DFT results

Calculations on ZrNbBe2 (space group Amm2) with r2SCAN meta-GGA yield an average volume per atom of 14.8 Å^3/atom. Calculations on Li2Sn(OH)6·2H2O (space group P21/c) with r2SCAN+rVV10 yield a phonon free energy at 50 K of 188 meV per atom, a phonon free energy at 100 K of 187 meV per atom, a phonon free energy at 200 K of 182 meV per atom, a phonon free energy at 298 K of 173 meV per atom, a phonon free energy at 600 K of 122 meV per atom and a phonon free energy at 1000 K of 12 meV per atom. With PET-OMat-S (machine-learned potential), we obtain for HfTi2GaB (space group P4/mmm) a lowest optical phonon frequency at Γ (imaginary shown as negative) of 110.2 cm⁻¹. With r2SCAN with HSE06 band edges, we obtain for F on the O site in clinopyroxene MgGeO3 (site 8f at 0.12 0.26 0.12) a donor level (1+/0) above Ev of 3.73 eV, a donor level (1+/0) below Ec of 0.86 eV, an acceptor level (0/1-) above Ev of 3.76 eV and an acceptor level (0/1-) below Ec of 0.83 eV. With r2SCAN+U, we obtain for RbZn2NpCl8 (space group R-3) a magnetic moment at the Np site of 3.72 μ_B. With r2SCAN+rVV10, we obtain for MnH3C7O3 (space group P-1) a hole effective mass at 3 degrees from the crystallographic a direction of 14 mₑ. With r2SCAN meta-GGA, we obtain for a neutral Se monovacancy (site 2 of 4) in Cd2ZnSSe2 (space group P3m1) (36-atom cell, from the pure elements) a ΔEf of 2.71 eV. Calculations on S2I (space group C2/m) with rev-vdW-DF2 yield an E_form of -0.03 eV/atom. With r2SCAN meta-GGA, we obtain for Bi2WO6 (space group Aea2) a shortest W–O distance of 1.79 Å and a shortest Bi–O distance of 2.18 Å. With r2SCAN with HSE06 band edges, we obtain for Al on the Si site in orthorhombic MgSiN2 (space group Pna21) (remark: further charges may be stable) an acceptor level (0/1-) above Ev of 1.01 eV and an acceptor level (0/1-) below Ec of 4.52 eV. With r2SCAN+SOC, we obtain for La2Ni15In2 (space group R-3m) a magnetic polarization J (spin only) of 0.26 T. Calculations on La2PdPt3Sn2 (space group P3m1) with r2SCAN meta-GGA yield a CIE L* of 67, a CIELAB a* of 3, a b* (CIELAB color) of -2 and a C*ab of 4. With r2SCAN meta-GGA, we obtain for YSc2N3 (space group P-3m1) an incompressibility of 195 GPa. With rSCAN, we obtain for HfPbSi2O8 (space group P3) (remark: doubtful: it includes the strain energy of another functional's geometry) an E_form of -2.54 eV/atom. Calculations on 2H β-GaSe (+0.75% uniaxial strain along [1-100]) with r2SCAN+D3(BJ) yield an energy difference ΔE with respect to the unstrained lattice of 0.411 meV per atom and a uniaxial stress (tension positive) of 0.707 GPa. With r2SCAN meta-GGA, we obtain for Pt3Sn2Sb (space group Cmcm) a mean Pt Bader volume of 21.8 Å3, a mean Sn Bader volume of 18.5 Å3 and a mean Sb Bader volume of 20.4 Å3.